When the 193Ir Mössbauer parameters of tetragonal Ir$_{2}$RhFe [P4/mmm] is calculated with DFT (r2SCAN), the δ(Ir) relative to metallic Ir is 0.56 mm/s.
When Rb2MoSe4 [Pnma, no. 62] is calculated with r2SCAN and r2SCAN+rVV10, the low-frequency dielectric constant is 8.0.
We ran DFT (r2SCAN) on orthorhombic SnCuMn$_{2}$Ge [Pmma] and found that its heat of formation is -0.05 eV atom⁻¹.
We ran r2SCAN+rVV10 on a tetragonal copper aluminum diselenide (110)/tetragonal copper indium sulfide (110) stack, lattice match 2 and found that its work of separation is 1.31 J/m^2, its shortest nearest-neighbour distance across the interface is 2.24 Å and its interfacial dipole is 0.159 eV.
We ran DFT (r2SCAN) on monoclinic Rh$_{2}$PbTl$_{2}$O$_{6}$ [C2/m] and found that its energy separation ΔE to the next valence band is 0.07 eV.
When PtVS4 [P1] is calculated with r2SCAN+rVV10, the energy above the convex hull is 73 meV atom⁻¹, the crystal binding energy relative to isolated atoms is 4.57 eV atom⁻¹, the ρ is 5.41 g/cm^3 and the E$_{form}$ (SOC) is -0.682 eV atom⁻¹.
When Ge3Te4 [C2/m] is calculated with r2SCAN+rVV10, the bulk modulus is 44 GPa.
When a vacant Si site in 27R-SiC (site 3a at 0 0 0.44) is calculated with r2SCAN with HSE06 band edges, the transition level ε(+1/+2) measured from the VBM is 1.33 eV, the transition level ε(+1/+2) measured down from the CBM is 1.59 eV, the transition level ε(-2/-1) measured from the VBM is 2.49 eV and the transition level ε(-2/-1) measured down from the CBM is 0.43 eV.
We ran r2SCAN+rVV10 with HSE06 band edges on interstitial Cd in CsCdBr3 [P63/mmc] (remark: further charges may be stable) and found that its transition level ε(+1/+2) measured from the VBM is 2.32 eV, its transition level ε(+1/+2) measured down from the CBM is 1.80 eV, its transition level ε(0/+1) measured from the VBM is 2.64 eV and its transition level ε(0/+1) measured down from the CBM is 1.48 eV.
When MnPo [F-43m] is calculated with hybrid DFT (HSE06), the calculated band gap is 2.18 eV.
We ran r2SCAN with HSE06 band edges on a vacant Cu site in monoclinic GaCuOS [P2$_{1}$/c] (in the growth that favours it most) and found that its defect formation energy at mid-gap is 0.17 eV.
When monoclinic W$_{5}$Ta [C2/m] is calculated with DFT (r2SCAN), the heat of formation is -0.07 eV atom⁻¹.
When monoclinic TiLiCs$_{2}$F$_{6}$ [C2/m] is calculated with r2SCAN+U, the m(Ti) is 0.71 μ_B.
When orthorhombic PuInSc$_{2}$O$_{8}$ [Cmmm] is calculated with r2SCAN+U, the energy above the convex hull is 123 meV atom⁻¹ and the ρ is 6.26 g/cm^3.
We ran DFT (r2SCAN) on monoclinic Gd$_{2}$PbF$_{8}$ [C2/m] and found that its Curie–Weiss temperature is -1.3 K.
When CaAl4Te7 [Pmn21] (at 600 K) is calculated with r2SCAN+rVV10, the cubic force at classical thermal amplitudes (% of harmonic) is 27, the % of heat-carrying phonon scattering from 4ph processes is 15 and the off-diagonal contribution to lattice thermal conductivity in percent is 18.